DFT results

When conduction electrons in SrAl2S4 in Cccm is calculated with r2SCAN+SOC, the Seebeck coefficient at 600 K (doping 1e+18 per cm³) is -591 μV/K, the Seebeck coefficient at 600 K (doping 1e+19 per cm³) is -394 μV/K, the Seebeck coefficient at 600 K (doping 1e+20 per cm³) is -210 μV/K and the Seebeck coefficient at 600 K (doping 1e+21 per cm³) is -68 μV/K.